Formula	Symmetry	Functional	Static index of refraction (electronic only)	High-frequency relative permittivity	Optical constant n at 589 nm	Static electronic birefringence	Birefringence Δn at 589 nm	Absorption threshold for vertical transitions at α = 1 μm⁻¹ [eV]
orthorhombic Cs2Zn3GeP4	C222	r2SCAN+rVV10 shifted to the HSE06 gap	2.82	7.93	3.11	0.298	0.512	1.70
trigonal Ba5Ga6F2	P-3c1	r2SCAN shifted to the HSE06 gap	3.68	13.6	4.50	0.046	0.223	1.23